DFT results

compound; symmetry; method; result
BrCl6Nb3S; P3m1; r2SCAN+rVV10; normalized first moment of the occupied Cl 3p projected density of states about the VBM -4.16 eV
C2/m AlWO4(20-1) on I-42d AgAlSe2(101); -; r2SCAN+rVV10; "work of separation (WoS) 1.01 J m-2; shortest distance across the interface 1.83 angstrom; interfacial dipole shift -0.78 eV"